Crystal & Symmetry & Functional & Result \\
\hline
U$_{2}$Co$_{2}$In & P4/mbm, tetragonal & DFT-r2SCAN & electrons per atom (filled shells, In 5s) 1.0; band centre from the Fermi level (filled shells, In 5s) -5.97 eV; electrons per atom (filled shells, In 5p) 1.9; band centre from the Fermi level (filled shells, In 5p) -2.50 eV \\
LaCoRhGe$_{2}$ & I-4m2, tetragonal & DFT-r2SCAN & electrons per atom (filled shells, La 5d) 2.1; band centre from the Fermi level (filled shells, La 5d) -2.67 eV; electrons per atom (filled shells, La 4f) 0.2; band centre from the Fermi level (filled shells, La 4f) -1.92 eV; electrons per atom (filled shells, Co 3d) 7.8; band centre from the Fermi level (filled shells, Co 3d) -1.96 eV \\
Y$_{2}$RuIn & P4/mmm, tetragonal & DFT-r2SCAN & electrons per atom (filled shells, Y 4d) 2.0; band centre from the Fermi level (filled shells, Y 4d) -1.88 eV; electrons per atom (filled shells, Ru 4d) 7.4; band centre from the Fermi level (filled shells, Ru 4d) -1.75 eV; electrons per atom (filled shells, In 5s) 1.2; band centre from the Fermi level (filled shells, In 5s) -5.66 eV \\
Mn$_{2}$InPaO$_{6}$ & R3, rhombohedral & r2SCAN+U & electrons per atom (filled shells, Pa 6d) 1.6; band centre from the valence band top (filled shells, Pa 6d) -4.21 eV; electrons per atom (filled shells, Pa 5f) 1.5; band centre from the valence band top (filled shells, Pa 5f) -2.59 eV; electrons per atom (filled shells, O 2p) 4.9; band centre from the valence band top (filled shells, O 2p) -3.07 eV \\
LuFePoO$_{6}$ & P-31c, trigonal & r2SCAN+U & electrons per atom (filled shells, Lu 5d) 1.1; band centre from the valence band top (filled shells, Lu 5d) -2.94 eV; electrons per atom (filled shells, Lu 4f) 14; band centre from the valence band top (filled shells, Lu 4f) -2.11 eV; electrons per atom (filled shells, Fe 3d) 5.6; band centre from the valence band top (filled shells, Fe 3d) -5.51 eV \\
Hf$_{3}$Ru$_{4}$Ga & R-3m, rhombohedral & DFT-r2SCAN & electrons per atom (filled shells, Ga 4p) 2.2; band centre from the Fermi level (filled shells, Ga 4p) -3.34 eV \\
Cs2UI5Cl & I4mm & r2SCAN+U & electrons per atom (filled shells, Cs 5p) 6.0; band centre from the valence band top (filled shells, Cs 5p) -7.56 eV; electrons per atom (filled shells, U 6d) 2.4; electrons per atom (filled shells, U 5f) 2.8; band centre from the valence band top (filled shells, U 5f) -0.63 eV; electrons per atom (filled shells, I 5p) 5.4 \\
MgTi$_{5}$Ga$_{3}$ & P6$_{3}$/mcm, hexagonal & DFT-r2SCAN & electrons per atom (filled shells, Ti 3d) 3.0; band centre from the Fermi level (filled shells, Ti 3d) -1.31 eV; electrons per atom (filled shells, Ga 4s) 1.2; band centre from the Fermi level (filled shells, Ga 4s) -6.81 eV; electrons per atom (filled shells, Ga 4p) 2.8; band centre from the Fermi level (filled shells, Ga 4p) -2.47 eV \\
CrUO4 & Pbcn & r2SCAN+U & electrons per atom (filled shells, Cr 3d) 4.1; band centre from the valence band top (filled shells, Cr 3d) -2.34 eV; electrons per atom (filled shells, U 6d) 1.5; band centre from the valence band top (filled shells, U 6d) -4.42 eV; electrons per atom (filled shells, U 5f) 2.5; band centre from the valence band top (filled shells, U 5f) -1.74 eV \\
CeUO$_{4}$ & R-3m, rhombohedral & r2SCAN+U & electrons per atom (filled shells, U 5f) 2.5; band centre from the valence band top (filled shells, U 5f) -3.08 eV; electrons per atom (filled shells, O 2p) 4.7; band centre from the valence band top (filled shells, O 2p) -4.54 eV \\
ScMgPtGa & F-43m, cubic & DFT-r2SCAN & electrons per atom (filled shells, Ga 4p) 2.8; band centre from the Fermi level (filled shells, Ga 4p) -2.85 eV \\
LaPd5InP2 & P4/mmm & DFT-r2SCAN & electrons per atom (filled shells, La 5d) 2.1; band centre from the Fermi level (filled shells, La 5d) -3.62 eV; electrons per atom (filled shells, La 4f) 0.2; band centre from the Fermi level (filled shells, La 4f) -2.75 eV; electrons per atom (filled shells, Pd 4d) 9.3; band centre from the Fermi level (filled shells, Pd 4d) -3.37 eV \\
MnSnVF$_{6}$ & P-31c, trigonal & r2SCAN+U & electrons per atom (filled shells, Mn 3d) 5.1; band centre from the valence band top (filled shells, Mn 3d) -3.78 eV; electrons per atom (filled shells, Sn 5s) 1.9; band centre from the valence band top (filled shells, Sn 5s) -5.38 eV; electrons per atom (filled shells, Sn 5p) 0.6; band centre from the valence band top (filled shells, Sn 5p) -7.07 eV \\
Zr$_{2}$Ir$_{2}$BiSb & Pm, monoclinic & DFT-r2SCAN & electrons per atom (filled shells, Bi 6p) 3.5; band centre from the valence band top (filled shells, Bi 6p) -3.35 eV; electrons per atom (filled shells, Sb 5s) 1.5; band centre from the valence band top (filled shells, Sb 5s) -10.07 eV; electrons per atom (filled shells, Sb 5p) 3.5; band centre from the valence band top (filled shells, Sb 5p) -3.55 eV \\
RaCa(BO$_{3}$)F & Cm, monoclinic & DFT-r2SCAN & electrons per atom (filled shells, B 2p) 1.1; band centre from the valence band top (filled shells, B 2p) -3.91 eV; electrons per atom (filled shells, O 2p) 5.2; band centre from the valence band top (filled shells, O 2p) -2.33 eV; electrons per atom (filled shells, F 2p) 5.8; band centre from the valence band top (filled shells, F 2p) -3.89 eV \\